Calculations on LaFe4Ga8 (space group I4/mmm, tetragonal) with r²SCAN yield a bulk modulus B of 99 GPa.

Calculations on Co2Pd2Ni (space group I4mm) with EAM (force field) yield a wavenumber of the lowest-lying optical phonon at the Brillouin zone centre (negative if imaginary) of 97.80 cm^-1.

With r²SCAN, we obtain for Li5SbO5 (space group C2/m, monoclinic) a bulk modulus B of 103 GPa.

With PET-OMat-S (machine-learned potential), we obtain for CsTaN2 (space group Fd-3m, cubic) (on the lattice of CsVN2) a wavenumber of the lowest-lying optical phonon at the Brillouin zone centre (negative if imaginary) of -319.7 cm^-1.